Calculations on BaGa2Sb2 (Pnma) with r²SCAN+rVV10 yield an electron mass (along b) of 0.18 m_e, an electron mass (along a) of 0.45 m_e and an electron mass (along c) of 1.8 m_e.

Calculations on the samarium thorium sulfide Sm2ThS5 (Pnma, No. 62) with r2SCAN meta-GGA yield an electron mass (along b) of 0.56 m_e, an electron mass (along a) of 0.72 m_e and an electron mass (along c) of 1.2 m_e.

Calculations on Cs2ReBr5Cl (I4mm) with r²SCAN+rVV10 yield an electron mass (in the ab plane) of 3.0 m_e and an electron mass (along c) of 1.5 m_e.

With r²SCAN+rVV10, we obtain for K4Pu3SbS8 (R-3m) an electron mass (in the ab plane) of 7.9 m_e.

With r2SCAN meta-GGA, we obtain for the sodium thallium oxide Na3TlO2 (Pnma, No. 62) an electron mass (along b) of 0.62 m_e, an electron mass (along c) of 0.66 m_e and an electron mass (along a) of 1.1 m_e.

Calculations on TbTmH2Br4 (P-6m2) with r²SCAN+rVV10 yield an electron mass (in the ab plane) of 1.8 m_e and an electron mass (along c) of 1.1 m_e.

Calculations on AgAsF6 (P-31c) with r2SCAN meta-GGA yield an electron mass (in the ab plane) of 0.64 m_e and an electron mass (along c) of 0.59 m_e.

Calculations on the calcium beryllium nitride CaBe2N2 (I4/mcm, No. 140) with r2SCAN meta-GGA yield an electron mass (in the ab plane) of 0.74 m_e and an electron mass (along c) of 0.34 m_e.

With r2SCAN meta-GGA, we obtain for CaZnTeO5 (C2/c) an electron mass (at 4° from the normal to the bc plane) of 0.38 m_e, an electron mass (along b) of 0.39 m_e and an electron mass (at 4° from c) of 0.41 m_e.

Calculations on Mn4SnH2Si4B2O18 (P-1) with r²SCAN+U yield an electron mass (at 13° from the normal to the ab plane) of 0.52 m_e, an electron mass (at 13° from b) of 0.53 m_e and an electron mass (at 14° from a) of 0.56 m_e.

With r²SCAN+U, we obtain for the uranium vanadium oxide UVO5 (Pbcm, No. 57) an electron mass (along c) of 0.65 m_e and an electron mass (along b) of 0.88 m_e.

With r2SCAN meta-GGA, we obtain for Na2Cu2USe4 (C2/m) an electron mass (along b) of 3.6 m_e and an electron mass (at 3° from a) of 14 m_e.

With r2SCAN meta-GGA, we obtain for the barium dysprosium oxide BaDy2O4 (Pnma, No. 62) an electron mass (along b) of 0.38 m_e, an electron mass (along c) of 0.87 m_e and an electron mass (along a) of 1.1 m_e.

With r²SCAN+U, we obtain for K2CoBr2F2 (C2/m, No. 12) an electron mass (along b) of 40 m_e.

Calculations on the rubidium sodium molybdenum fluoride RbNa2MoF6 (Pnnm, No. 58) with r²SCAN+U yield an electron mass (along c) of 0.60 m_e, an electron mass (along a) of 0.61 m_e and an electron mass (along b) of 0.63 m_e.

Calculations on CdAl2SiO6 (C2/c, No. 15) with r2SCAN meta-GGA yield an electron mass (normal to the ab plane) of 0.42 m_e, an electron mass (along b) of 0.46 m_e and an electron mass (along a) of 0.52 m_e.

With r2SCAN meta-GGA, we obtain for Nb9O21(PO4) (C2, No. 5) an electron mass (along b) of 0.90 m_e, an electron mass (at 17° from the normal to the bc plane) of 2.4 m_e and an electron mass (at 17° from c) of 2.5 m_e.

With r²SCAN+U, we obtain for YMnPaO6 (P312) an electron mass (in the ab plane) of 16 m_e and an electron mass (along c) of 45 m_e.

Calculations on the sodium yttrium protactinium sulfide NaY2PaS6 (R3, No. 146) with r²SCAN+rVV10 yield an electron mass (in the ab plane) of 23 m_e and an electron mass (along c) of 33 m_e.

Calculations on Rb2AgPSe4 (P-1, No. 2) with r²SCAN+rVV10 yield an electron mass (at 4° from b) of 0.34 m_e, an electron mass (at 26° from a) of 0.71 m_e and an electron mass (at 15° from the normal to the ab plane) of 1.1 m_e.

Calculations on the strontium bismuth hydride Sr2BiH (P4/nmm, No. 129) with r²SCAN+rVV10 yield an electron mass (in the ab plane) of 0.57 m_e and an electron mass (along c) of 0.41 m_e.

With r2SCAN meta-GGA, we obtain for BaSrCaWO6 (Cm, No. 8) an electron mass (along b) of 0.88 m_e, an electron mass (at 6° from c) of 0.99 m_e and an electron mass (at 6° from the normal to the bc plane) of 1.5 m_e.

With r²SCAN+U, we obtain for the erbium manganese oxide ErMnO3 (P63cm, No. 185) an electron mass (in the ab plane) of 0.71 m_e and an electron mass (along c) of 13 m_e.

With r2SCAN meta-GGA, we obtain for the potassium sodium lead fluoride KNaPb2F6 (P21/c, No. 14) an electron mass (normal to the ab plane) of 0.47 m_e, an electron mass (along b) of 1.3 m_e and an electron mass (along a) of 1.3 m_e.